intermetallic Fe2CoPdNi4 (space group Pmmm) by SCAN -> cell volume 90.56 Å³, number of atoms in the cell 8, volume per atom 11.32 Å³
TiNi2Zr (space group Fm-3m) by PBEsol -> cell volume 232.7 Å³, number of atoms in the cell 16, volume per atom 14.54 Å³
GeSc2Se2Te2 (space group Imm2) by PET-OMat-S (machine-learned potential) -> cell volume 376.2 Å³, number of atoms in the cell 14
intermetallic FePd (space group R-3m) by r²SCAN -> cell volume (hexagonal axes, 6 atoms) 82.55 Å³, volume per atom 13.76 Å³